Calculated properties

[DFT (r2SCAN)] Pd6ZnBi (space group P4/mmm) (remark: metallic, and in good metals electrons carry most of the heat): bulk over shear modulus = 3.96, longitudinal sound speed = 4.17 km/s, transverse sound speed = 1.81 km/s, mean sound speed = 2.05 km/s, Debye temperature = 243 K, minimum lattice thermal conductivity = 0.69 W/(m K)
[DFT (r2SCAN)] matlockite-type SrBrF (space group P4/nmm): formation energy = -3.39 eV/atom
[r2SCAN+U] Ba4Y2Cu5FeO14 (space group Cmmm): electrons per atom (filled shells, Ba 5p) = 5.9, band centre from the Fermi level (filled shells, Ba 5p) = -10.81 eV, electrons per atom (filled shells, Y 4d) = 1.2, band centre from the Fermi level (filled shells, Y 4d) = -3.21 eV, electrons per atom (filled shells, Cu 3d) = 9.2, band centre from the Fermi level (filled shells, Cu 3d) = -3.81 eV
[hybrid DFT (HSE06)] GaSb(110)/CuGaTe2(110) interface: valence offset (film less substrate) = 0.36 eV